DFT results

AgNiO2 [P1] | r2SCAN meta-GGA | mean surface energy of the equilibrium shape 0.54 J/m² | share of the equilibrium shape on its main form of face 58 % | flatness of the equilibrium shape 2.5
cubic RaAt2 [Fm-3m] | r2SCAN+rVV10 shifted to the HSE06 gap | onset of direct absorption at 10 per μm 4.42 eV | direct absorption at 589 nm 0.00 per μm | efficiency of an ideal solar cell 0.5 μm thick by direct absorption 0.3 %
orthorhombic Zr2Cr3Ru [Cmcm] | r2SCAN meta-GGA | magnetisation 0.28 T | spin polarisation at Fermi level -31 %
hexagonal Pu3PtIn3Ge2 [P-62m] | r2SCAN meta-GGA | site moments (Pu) 5.10 μB | site moments (Pt) 0.04 μB | site moments (Ge) -0.10 μB